1L-W₀.₅Mo₀.₅Se₂/1L-ZrNCl / r2SCAN+rVV10 with HSE06 band edges (remark: this method failed a lab check: barrier for holes) / valence-band edge of the bottom layer above that of the top layer: -2.04 eV
1L-MoSTe/1L-HfSeS / r2SCAN+rVV10 with HSE06 band edges (remark: unreliable, as it has next to no gap; this method failed a lab check: barrier for holes) / valence-band edge of the bottom layer above that of the top layer: -1.240 eV
1L-MoTeS/1L-MoSeTe / r2SCAN+rVV10 with HSE06 band edges (remark: unreliable, as it has next to no gap; this method failed a lab check: barrier for holes) / valence-band edge of the bottom layer above that of the top layer: 1.08 eV
WS2 on HgI2 / r2SCAN+rVV10 with HSE06 band edges (remark: this method failed a lab check: barrier for holes) / valence-band edge of the bottom layer above that of the top layer: -0.594 eV
1L-MoTeSe/1L-W₀.₇₅Mo₀.₂₅Se₂ / r2SCAN+rVV10 with HSE06 band edges (remark: this method failed a lab check: barrier for holes) / valence-band edge of the bottom layer above that of the top layer: 0.388 eV
BN on GaS / r2SCAN+rVV10 with HSE06 band edges (remark: this method failed a lab check: barrier for holes) / valence-band edge of the bottom layer above that of the top layer: -0.0985 eV
1L-CdBr₂/1L-HfS₃ / r2SCAN+rVV10 with HSE06 band edges (remark: this method failed a lab check: barrier for holes) / valence-band edge of the bottom layer above that of the top layer: 1.35 eV
1L-CaFI/1L-ZrSSe / r2SCAN+rVV10 with HSE06 band edges (remark: this method failed a lab check: barrier for holes) / valence-band edge of the bottom layer above that of the top layer: 0.708 eV
1L-SnSb₂Te₄/1L-MoSeTe / r2SCAN+rVV10 with HSE06 band edges (remark: this method failed a lab check: barrier for holes) / valence-band edge of the bottom layer above that of the top layer: -0.0737 eV
MgAl2S4 on MoS2 / r2SCAN+rVV10 with HSE06 band edges (remark: this method failed a lab check: barrier for holes) / valence-band edge of the bottom layer above that of the top layer: -0.271 eV
SnSe2 on GaSe / r2SCAN+rVV10 with HSE06 band edges (remark: this method failed a lab check: barrier for holes) / valence-band edge of the bottom layer above that of the top layer: 0.141 eV
1L-W₀.₅Mo₀.₅Te₂/1L-MoSeS / r2SCAN+rVV10 with HSE06 band edges (remark: this method failed a lab check: barrier for holes) / valence-band edge of the bottom layer above that of the top layer: -1.28 eV
1L-HfS₂/1L-PdSe₂ / r2SCAN+rVV10 with HSE06 band edges (remark: this method failed a lab check: barrier for holes) / valence-band edge of the bottom layer above that of the top layer: 0.835 eV
1L-WS₂/1L-SnSe₂ / r2SCAN+rVV10 with HSE06 band edges (remark: this method failed a lab check: barrier for holes) / valence-band edge of the bottom layer above that of the top layer: -0.640 eV
1L-PtO₂/1L-SnSe₂ / r2SCAN+rVV10 with HSE06 band edges (remark: this method failed a lab check: barrier for holes) / valence-band edge of the bottom layer above that of the top layer: 1.573 eV
1L-Bi₂Te₃/1L-BiOBr / r2SCAN+rVV10 with HSE06 band edges (remark: this method failed a lab check: barrier for holes) / valence-band edge of the bottom layer above that of the top layer: -2.31 eV